First-principles data

r²SCAN+rVV10 run on monoclinic GaTeF (space group Pm, No. 6) finished: first-neighbor distance r(Ga–F) = 1.79 Å, first-neighbor distance r(Ga–Te) = 2.61 Å
DFT-r2SCAN run on Na3GaF6 (space group P21/c) finished: first-neighbor distance r(Ga–F) = 1.89 Å, first-neighbor distance r(Na–F) = 2.21 Å
DFT-r2SCAN run on CsBiO2 (space group C2/c) finished: first-neighbor distance r(Bi–O) = 2.08 Å, first-neighbor distance r(Cs–O) = 3.00 Å
DFT-r2SCAN run on tetragonal Ba4Sr5Ca4 (space group I4/m, No. 87) finished: nearest-neighbour spacing d(Ca–Ca) = 3.92 Å, first-neighbor distance r(Sr–Ca) = 4.16 Å, first-neighbor distance r(Ba–Sr) = 4.21 Å, nearest-neighbour spacing d(Sr–Sr) = 4.33 Å
r²SCAN+rVV10 run on K2PrBiS4 (space group P2/m) finished: first-neighbor distance r(Bi–S) = 2.85 Å, first-neighbor distance r(Pr–S) = 2.87 Å, first-neighbor distance r(K–S) = 3.17 Å
DFT-r2SCAN run on LiNbO3-type LiReO3 finished: first-neighbor distance r(Re–O) = 1.93 Å, first-neighbor distance r(Li–O) = 2.00 Å
DFT-r2SCAN run on orthorhombic U2Fe3Si5 (space group Ibam, No. 72) finished: first-neighbor distance r(Fe–Si) = 2.33 Å, first-neighbor distance r(U–Si) = 2.89 Å
r²SCAN+rVV10 run on triclinic C18H14ClN3O3 (space group P-1, No. 2) finished: first-neighbor distance r(C–Cl) = 1.74 Å
DFT-r2SCAN run on triclinic NaAg2CuCl6 (space group P1, No. 1) finished: first-neighbor distance r(Cu–Cl) = 2.27 Å, first-neighbor distance r(Ag–Cl) = 2.46 Å, first-neighbor distance r(Na–Cl) = 2.69 Å
r²SCAN+U run on monoclinic Sr2MgPuO6 (space group P21/c, No. 14) finished: first-neighbor distance r(Pu–O) = 2.06 Å, first-neighbor distance r(Mg–O) = 2.10 Å, first-neighbor distance r(Sr–O) = 2.52 Å
DFT-r2SCAN run on monoclinic Ni7Zn3 (space group C2/m, No. 12) finished: first-neighbor distance r(Ni–Zn) = 2.44 Å, nearest-neighbour spacing d(Ni–Ni) = 2.46 Å
DFT-r2SCAN run on hexagonal Ti2Ga (space group P63/mmc, No. 194) finished: first-neighbor distance r(Ti–Ga) = 2.61 Å, nearest-neighbour spacing d(Ti–Ti) = 2.73 Å
DFT-r2SCAN run on cubic Zr6Co16Ge7 (space group Fm-3m, No. 225) finished: first-neighbor distance r(Co–Ge) = 2.37 Å, first-neighbor distance r(Zr–Co) = 2.79 Å
DFT-r2SCAN run on tetragonal LaPd2Sn2 (space group I4/mmm, No. 139) finished: first-neighbor distance r(Pd–Sn) = 2.65 Å, first-neighbor distance r(La–Pd) = 3.54 Å
DFT-r2SCAN run on monoclinic Ag2PF6 (space group C2/c, No. 15) finished: first-neighbor distance r(P–F) = 1.62 Å, first-neighbor distance r(Ag–F) = 2.47 Å
DFT-r2SCAN run on tetragonal V5Mo4Ru (space group P4/mmm, No. 123) finished: first-neighbor distance r(V–Mo) = 2.62 Å, first-neighbor distance r(V–Ru) = 2.63 Å